Task: estimate the DFT-r2SCAN result for CaYAg2 (P4/mmm, tetragonal).
Answer: unit cell volume (Z = 1) 96.56 Å³

Q: What does DFT-r2SCAN give for Ge2Si (I41/amd, tetragonal)?
A: The cell volume is 262.5 Å³ and the number of atoms in the cell is 12.

Q: What does DFT-HSE06 give for Ag2BiGa2Al7S16 (C2, monoclinic)?
A: The unit cell volume (56 atoms) is 1276 Å³ and the volume per atom is 22.78 Å³.

Q: What does r²SCAN+rVV10 give for BeNiI (P4/nmm, tetragonal)?
A: The conventional cell volume (Z = 2) is 126.8 Å³.

Task: estimate the DFT-PBEsol result for Zn3CoTe4O12 (P-1, triclinic).
Answer: cell volume 235.8 Å³ and number of formula units Z 1

Task: estimate the PET-OMat-S (machine-learned potential) result for ScTaSbP (P-6m2, hexagonal).
Answer: unit cell volume (8 atoms) 159.7 Å³

Q: What does PBEsol0+SOC give for GaP (P42/mnm)?
A: The unit cell volume (8 atoms) is 167.8 Å³.

Task: estimate the DFT-PBE result for LaCoSi (P4/nmm, tetragonal).
Answer: conventional cell volume (6 atoms) 120.5 Å³ and volume per atom 20.08 Å³

Q: What does PET-OMat-S (machine-learned potential) give for antifluorite Rb2S (Fm-3m, cubic)?
A: The unit cell volume (Z = 4) is 481.2 Å³.

Q: What does DFT-r2SCAN give for BiVCl6 (R-3, rhombohedral)?
A: The volume of the unit cell (hexagonal axes, 24 atoms) is 601.4 Å³.

Q: What does DFT-PBEsol give for KAuI4 (P21/c, monoclinic)?
A: The volume of the unit cell (Z = 4) is 914.1 Å³ and the volume per atom is 38.09 Å³.

Task: estimate the DFT-r2SCAN result for WO2Cl (Imm2).
Answer: cell volume (Z = 4) 290.9 Å³